* Zn₆Ge₃Se₅S₇ in Cm: r2SCAN with independent particles and HSE06's gap, at 589 nm birefringence at 589 nm (if below the direct band gap) 0.049, sub-direct-gap refractive index n(589 nm) 2.57
* Hg₈Sb₃O₄F₁₅ in P1̄: r2SCAN average volume per atom 19 Å3/atom
* Nb3Mo4Pd in Im-3m, wavelength: 633, thickness: 10: r2SCAN, for the best-conducting or the mean polarisation first plasmon energy E_p (best-conducting or mean polarisation) 10.89 eV
* UHf2ZrN4 in R-3m: r2SCAN (remark: the magnetic order is undecided) largest atomic magnetic moment 1.60 μ_B, volume magnetization μ_0M 0.24 T, magnitude of the spin polarisation of the Fermi-level density of states 18 %, min(E_non-FM) − E_FM 0.0 meV per magnetic atom